{"formula": "PdCa2P2", "sg": "C2/m, No. 12", "xc": "DFT (r2SCAN)", "energy of formation [eV per atom]": -1.13}
{"formula": "Sr3PBr3", "sg": "I4132, No. 214", "xc": "r2SCAN+rVV10", "shear modulus [GPa]": 14.7, "Young's modulus [GPa]": 36.3, "Poisson ratio": 0.24, "density [g/cm³]": 3.74, "hydrostatic bulk modulus [GPa]": 23.0, "universal anisotropy index": 1.2}
{"formula": "GeNb2O6", "sg": "Cc", "case": "Cl on O's site, site 4a at 0.06 0.08 0.29", "xc": "r2SCAN with HSE06 band edges", "remark": "further charges may be stable", "unpaired electrons (charge +1)": 0.00, "unpaired electrons (charge 0)": 1}
{"formula": "Mn2FeSi", "sg": "P4/mmm", "xc": "MACE-MPA-0 (machine-learned potential)", "lowest optical phonon at the zone centre (negative if imaginary) [cm⁻¹]": 86.08}
{"formula": "In2ZnHf3", "sg": "P4/mmm, No. 123", "xc": "DFT (r2SCAN)", "interband ε2 (3 eV)": 16, "interband ε2 (5 eV)": 11}
{"formula": "orthorhombic RhHoO3", "xc": "DFT (r2SCAN)", "volume [Å³ per atom]": 11.3}
{"formula": "Ca2Ag7Zn", "sg": "P-4m2", "xc": "DFT (r2SCAN)", "daylight through a 10 nm film [%]": 43, "width of hyperbolic range [eV]": 0.00, "mean interband ε2 from 800 to 2500 nm": 31}
{"formula": "UNaI4Cl2", "sg": "C2, No. 5", "xc": "r2SCAN+U", "mean phonon frequency (Na) [cm-1]": 110, "mean phonon frequency (U) [cm-1]": 107, "mean phonon frequency (I) [cm-1]": 69, "mean phonon frequency (Cl) [cm-1]": 137}